| Compound | Space group | System | experiment | Theory | Remark | Result |
|---|---|---|---|---|---|---|
| niggliite (PtSn) | - | - | superconducting temperature 0.37 K (B8_1) | PBEsol with spin–orbit coupling | - | electron phonon coupling lambda 0.37; three lowest branches share of lambda 53 %; superconducting temperature 0.00 K; superconducting temperature anisotropic 0.12 K; Sommerfeld coefficient with phonon enhancement 2.3 mJ/(K² mol of formula units); states of both spins at Fermi level 0.36 per eV per atom |
| LaInIrO6 | P-31c, #163 | 193Ir Mössbauer spectrum | - | r2SCAN | - | isomer shift against Ir metal (Ir) 0.92 mm/s |
| SbPS4 (antimony thiophosphate) | P-1, #2 | tellurium replacing antimony (Te_Sb), Wyckoff 2i, x = 0.14, y = 0.98, z = 0.34, growth conditions giving the defect its lowest formation energy | - | r2SCAN+rVV10 with HSE06 band edges | - | formation energy with Fermi level at valence band top (charge +1) -0.81 eV; formation energy with Fermi level at valence band top (charge 0) 0.46 eV; formation energy with Fermi level at valence band top (charge -1) 1.79 eV |
| Na3AgO2 | Ibam, #72 | - | - | r2SCAN | - | static dielectric constant 7 |
| CuHgSCl | Pbam, #55 | - | - | r2SCAN+rVV10 | - | electrons per atom (filled shells, Cl 3p) 5.7; band centre from the valence band top (filled shells, Cl 3p) -3.85 eV |
| ZnIn2TeSe3 | P1 | N on Te's site | - | r2SCAN+rVV10 with HSE06 band edges | further charges may be stable | zero phonon line (electron capture at charge 0) 1.12 eV; relaxation energy (electron capture at charge 0) 0.35 eV; mean phonon energy (electron capture at charge 0) 23 meV; lower bound on the Huang Rhys factor (electron capture at charge 0) 15.4; classical barrier to nonradiative capture (electron capture at charge 0) 0.41 eV; emission peak if radiative (electron capture at charge 0) 0.77 eV |
| zinc-blende aluminum arsenide | - | vacancy–oxygen defect pair (V_As–O_As) | - | HSE06 | the host may rearrange around O_As–v_As(-1); O_As–v_As(-2) can rearrange into a lower defect; O_As–v_As can rearrange into a lower defect; at or just beyond a band edge in HSE06 | transition level above valence band (-1/-2) 2.19 eV; transition level below conduction band (-1/-2) -0.10 eV |
| Zr4NbAl3 | I4/mcm, #140 | - | - | r2SCAN | - | states at the Fermi level per eV per atom of its element (Zr 4d) 0.76; states at the Fermi level per eV per atom of its element (Nb 4d) 0.82; states at the Fermi level per eV per atom of its element (Al 3p) 0.23 |
| C6H8B2O4 | P-1 | - | - | r2SCAN+rVV10 | - | field gradient Vzz (B) 3.13 ×10²¹ V/m²; field gradient's asymmetry (B) 0.45; quadrupole coupling size (B) 3.07 MHz; highest NQR line (B) 1.59 MHz |
| Au6In2Si | R-3m, #166 | - | - | r2SCAN | - | interband ε2 (3 eV) 9.0; interband ε2 (5 eV) 4.5 |
| PtAg2 | Immm, #71 | - | - | r2SCAN | - | shear modulus 43 GPa; Young's modulus 118 GPa |
| orthorhombic BaZnF4(110) on tetragonal SnO2(101) | - | - | - | r2SCAN+rVV10 | - | work of separation 1.44 J/m²; shortest distance across 1.91 Å; interface dipole -0.77 eV |